First-principles data

- Mg7Zr [P-6m2]: r2SCAN absorptive part of the interband relative permittivity at 3 eV 10, absorptive part of the interband relative permittivity at 5 eV 2.1
- Ti4RuZn3 [P4/mmm]: r2SCAN absorptive part of the interband relative permittivity at 3 eV 16, absorptive part of the interband relative permittivity at 5 eV 6.6
- Co3Ir [Imm2]: r2SCAN absorptive part of the interband relative permittivity at 3 eV 18, absorptive part of the interband relative permittivity at 5 eV 6.4
- LaAu5In [I-4m2]: r2SCAN absorptive part of the interband relative permittivity at 0.5 eV 77, absorptive part of the interband relative permittivity at 0.75 eV 46, absorptive part of the interband relative permittivity at 1 eV 36, absorptive part of the interband relative permittivity at 1.25 eV 29, absorptive part of the interband relative permittivity at 1.5 eV 21, absorptive part of the interband relative permittivity at 2 eV 24
- Y2NiZn3 [Pmm2]: r2SCAN absorptive part of the interband relative permittivity at 0.5 eV 108, absorptive part of the interband relative permittivity at 0.75 eV 58, absorptive part of the interband relative permittivity at 1 eV 37, absorptive part of the interband relative permittivity at 1.25 eV 24, absorptive part of the interband relative permittivity at 1.5 eV 15, absorptive part of the interband relative permittivity at 2 eV 10
- Pd2PtAl2 [Cmc21]: r2SCAN absorptive part of the interband relative permittivity at 0.5 eV 75, absorptive part of the interband relative permittivity at 0.75 eV 46, absorptive part of the interband relative permittivity at 1 eV 30, absorptive part of the interband relative permittivity at 1.25 eV 24, absorptive part of the interband relative permittivity at 1.5 eV 22, absorptive part of the interband relative permittivity at 2 eV 16
- PdCd2In [P63/mmc]: r2SCAN absorptive part of the interband relative permittivity at 0.5 eV 19, absorptive part of the interband relative permittivity at 0.75 eV 8.7, absorptive part of the interband relative permittivity at 1 eV 15, absorptive part of the interband relative permittivity at 1.25 eV 17, absorptive part of the interband relative permittivity at 1.5 eV 25, absorptive part of the interband relative permittivity at 2 eV 29
- ordered Mg1.5Zn3.5Ag [R-3m]: r2SCAN absorptive part of the interband relative permittivity at 0.5 eV 90, absorptive part of the interband relative permittivity at 0.75 eV 81, absorptive part of the interband relative permittivity at 1 eV 86, absorptive part of the interband relative permittivity at 1.25 eV 61, absorptive part of the interband relative permittivity at 1.5 eV 46, absorptive part of the interband relative permittivity at 2 eV 24
- Ni3Ir [I4/mmm]: r2SCAN absorptive part of the interband relative permittivity at 0.5 eV 95, absorptive part of the interband relative permittivity at 0.75 eV 74, absorptive part of the interband relative permittivity at 1 eV 67, absorptive part of the interband relative permittivity at 1.25 eV 51, absorptive part of the interband relative permittivity at 1.5 eV 39, absorptive part of the interband relative permittivity at 2 eV 29
- La2ScZrPt2 [Ibam]: r2SCAN absorptive part of the interband relative permittivity at 0.5 eV 53, absorptive part of the interband relative permittivity at 0.75 eV 21, absorptive part of the interband relative permittivity at 1 eV 13, absorptive part of the interband relative permittivity at 1.25 eV 18, absorptive part of the interband relative permittivity at 1.5 eV 20, absorptive part of the interband relative permittivity at 2 eV 18
- Mg3Ru2RhSn3 [P-62m]: r2SCAN absorptive part of the interband relative permittivity at 0.5 eV 68, absorptive part of the interband relative permittivity at 0.75 eV 62, absorptive part of the interband relative permittivity at 1 eV 31, absorptive part of the interband relative permittivity at 1.25 eV 17, absorptive part of the interband relative permittivity at 1.5 eV 17, absorptive part of the interband relative permittivity at 2 eV 14
- Sc2Hf3N4 [P-3m1]: r2SCAN absorptive part of the interband relative permittivity at 0.5 eV 30, absorptive part of the interband relative permittivity at 0.75 eV 59, absorptive part of the interband relative permittivity at 1 eV 35, absorptive part of the interband relative permittivity at 1.25 eV 19, absorptive part of the interband relative permittivity at 1.5 eV 13, absorptive part of the interband relative permittivity at 2 eV 7.8
- Y3Al4Sn2 [C2/m]: r2SCAN absorptive part of the interband relative permittivity at 3 eV 15, absorptive part of the interband relative permittivity at 5 eV 7.6
- La4Pd12Au [Im-3m]: r2SCAN absorptive part of the interband relative permittivity at 3 eV 20, absorptive part of the interband relative permittivity at 5 eV 9.8
- SrAgSn2 [Cmcm]: r2SCAN absorptive part of the interband relative permittivity at 0.5 eV 25, absorptive part of the interband relative permittivity at 0.75 eV 18, absorptive part of the interband relative permittivity at 1 eV 21, absorptive part of the interband relative permittivity at 1.25 eV 15, absorptive part of the interband relative permittivity at 1.5 eV 13, absorptive part of the interband relative permittivity at 2 eV 12
- Ba2Pd3GaSn4 [P-4m2]: r2SCAN absorptive part of the interband relative permittivity at 0.5 eV 74, absorptive part of the interband relative permittivity at 0.75 eV 44, absorptive part of the interband relative permittivity at 1 eV 33, absorptive part of the interband relative permittivity at 1.25 eV 24, absorptive part of the interband relative permittivity at 1.5 eV 19, absorptive part of the interband relative permittivity at 2 eV 11
- YB [R-3m]: r²SCAN+rVV10 absorptive part of the interband relative permittivity at 0.5 eV 63, absorptive part of the interband relative permittivity at 0.75 eV 16, absorptive part of the interband relative permittivity at 1 eV 11, absorptive part of the interband relative permittivity at 1.25 eV 12, absorptive part of the interband relative permittivity at 1.5 eV 15, absorptive part of the interband relative permittivity at 2 eV 9.9
- UAl [Pmma]: r2SCAN absorptive part of the interband relative permittivity at 3 eV 21, absorptive part of the interband relative permittivity at 5 eV 11
- Ti2Nb2VB6 [Cmmm]: r2SCAN absorptive part of the interband relative permittivity at 0.5 eV 60, absorptive part of the interband relative permittivity at 0.75 eV 47, absorptive part of the interband relative permittivity at 1 eV 38, absorptive part of the interband relative permittivity at 1.25 eV 33, absorptive part of the interband relative permittivity at 1.5 eV 24, absorptive part of the interband relative permittivity at 2 eV 18
- Mn2NbSi [Fm-3m]: r2SCAN absorptive part of the interband relative permittivity at 3 eV 19, absorptive part of the interband relative permittivity at 5 eV 15
- TaCoAl2 [P4/mmm]: r2SCAN absorptive part of the interband relative permittivity at 3 eV 13, absorptive part of the interband relative permittivity at 5 eV 7.8
- La2Zn7Ge [P-4m2]: r2SCAN absorptive part of the interband relative permittivity at 0.5 eV 90, absorptive part of the interband relative permittivity at 0.75 eV 44, absorptive part of the interband relative permittivity at 1 eV 30, absorptive part of the interband relative permittivity at 1.25 eV 19, absorptive part of the interband relative permittivity at 1.5 eV 20, absorptive part of the interband relative permittivity at 2 eV 22
- NiRhSn2 [Pnnm]: r2SCAN absorptive part of the interband relative permittivity at 0.5 eV 79, absorptive part of the interband relative permittivity at 0.75 eV 29, absorptive part of the interband relative permittivity at 1 eV 29, absorptive part of the interband relative permittivity at 1.25 eV 22, absorptive part of the interband relative permittivity at 1.5 eV 17, absorptive part of the interband relative permittivity at 2 eV 11
- Hf4VFe5 [P4/mmm]: r2SCAN absorptive part of the interband relative permittivity at 3 eV 19, absorptive part of the interband relative permittivity at 5 eV 11